Computed values

formula & space group & method & result \\
\hline
Ru & Im-3m & PET-OMat-S (machine-learned potential) & volume of the unit cell (2 atoms) 28.59 Å³ \\
tetragonal In2SnSe (indium tin selenide) & I-42d, #122 & PBE0-1/3 & cell volume (Z = 4) 520.4 Å³ \\